A V_Ga^{0} center in ordered MgIn0.5Ga0.5 in P4/mmm (32-atom host supercell) was studied in DFT-r2SCAN, where its DOS near EF (about ±0.4 eV) equals 0.378 states/eV per atom.

A Sn_Mg center in inverse spinel magnesium orthostannate in Imma (Wyckoff site 4c, atomic coordinates 0.25, 0.25, 0.25) was studied in r2SCAN with HSE06 band edges (remark: further charges may be stable), where its no. of unpaired e⁻ (charge +2) equals 0.00 and its no. of unpaired e⁻ (charge +1) equals 1.

Ca3MgO4 in P4/mmm was studied in DFT-r2SCAN, where its effective mass of electrons in the (001) plane equals 0.45 m₀ and its electron effective mass along [001] equals 12 m₀.

Within DFT-r2SCAN, AcZnPa2N5 in I4/mcm is found to have a per-atom electron population of the occupied Zn(3d) states of 9.9, a barycentre of the filled part of the Zn 3d band referenced to the valence band edge Ev of -6.48 eV, a per-atom electron population of the occupied Ac(6d) states of 1.3, a barycentre of the filled part of the Ac 6d band referenced to the valence band edge Ev of -2.76 eV, a per-atom electron population of the occupied Ac(5f) states of 0.4 and a barycentre of the filled part of the Ac 5f band referenced to the valence band edge Ev of -2.31 eV.

Ca3In6BiSb2 in C2/m was studied in DFT-PBEsol, where its ΔEf equals -0.44 eV/atom.

Within DFT-r2SCAN, Ho3GaS6 in Cmc2_1 (remark: 4f levels left out) is found to have a distance to the convex hull of 0.0 meV per atom and a ρ_calc of 5.59 g/cm³.

The (100) surface of ZrTiAs2Te2 in Imm2 (3.6 Å film) was studied in DFT-PBEsol, where its E_vac − E_CBM equals 4.42 eV.

Within DFT-r2SCAN, NiGeP in P2_1/c is found to have a theoretical energy gap of 0.00 eV.

IrAsTe in Pmn2_1 (-1% biaxial strain parallel to (100)) was studied in SCAN+rVV10, where its volume equals 19.7 Å³/atom.

Within DFT-HSE06, LaAuIn2Si in Imm2 is found to have a lowest optical phonon frequency at Γ (imaginary shown as negative) of -62.22 cm⁻¹.

YSn in Pnma was studied in DFT-r2SCAN, where its density of states at the Fermi level equals 0.44 per eV per atom.

Within DFT-r2SCAN, beta-Ga2O3 in C2/m is found to have a dν/dP of the highest-wavenumber mode of 4.9 cm-1/GPa, a Gruneisen parameter of the highest phonon mode of 1.17, a minimum Grüneisen coefficient of vibrational modes with wavenumbers of at least 50 cm-1 of -1.15 and a bulk modulus (K) of 181 GPa. As measured, Ga2O3 (C2/m) has a bulk modulus of 185 GPa (β, Voigt average from measured single-crystal stiffnesses).